r²SCAN gives orthorhombic NaMgSbO4 (Pbcn, #60) a net magnetic moment per formula unit of 0.00 μB.

r²SCAN predicts that tetragonal SmCuAl3 (P4/nmm, #129) (remark: 4f moments left out) has a total spin moment of 0.09 μB/formula unit.